Computed values

formula  symmetry  system  theory  result  observed
Y2Si2O7  P2_1/m, #11  missing Si atom, site 2e at 0.15 0.25 0.57, in the growth that favours it most  r2SCAN with HSE06 band edges  ΔE_f(q = +1) with the Fermi energy at the VBM 3.12 eV; ΔE_f(q = 0) with the Fermi energy at the VBM 5.46 eV; ΔE_f(q = -1) with the Fermi energy at the VBM 8.52 eV; ΔE_f(q = -2) with the Fermi energy at the VBM 11.53 eV  -
Ca3SbBO3  P6_3/mmc, #194  at 300 K  r2SCAN  frequency ω at which the normalized cumulative κ_L of 100 nm grains reaches 50% 72 1/cm; frequency ω at which the normalized cumulative κ_L of 100 nm grains reaches 90% 197 1/cm  -
CsYP2O7  P2_1/c, #14  -  r2SCAN  wavenumber of the highest-lying longitudinal polar phonon 1228 1/cm  -
MgBeSe2  Cm, #8  -  r2SCAN  energy spacing of the two uppermost valence bands 0.09 eV  -
BaSe3  P-42_1m, #113  -  r2SCAN+rVV10  shear modulus of elasticity 23.3 GPa; Young's modulus 57.6 GPa; ν 0.24; mass density 5.51 g/cm³; B 36.5 GPa; Ranganathan–Ostoja-Starzewski anisotropy index 0.62  density = 5.52 g/cm³ (BaS3 type, X-ray powder diffraction)
CoC2O4·4H2O  P-1  -  r2SCAN+U+rVV10  elastic tensor component C44 30.1 GPa; elastic tensor component C55 13.1 GPa; elastic tensor component C66 13.2 GPa; elastic tensor component C14 2.2 GPa; elastic tensor component C15 7.1 GPa; elastic tensor component C16 -0.1 GPa  -
La4Ga2C  I4/mmm, #139  -  r2SCAN  nearest-neighbour bond length d(La–C) 2.56 angstrom; nearest-neighbour bond length d(La–Ga) 3.02 angstrom  -
NbMoWSSe5  Cm, #8  +3.6% biaxial strain in the (001) plane  rev-vdW-DF2  volume 21 A^3/atom  -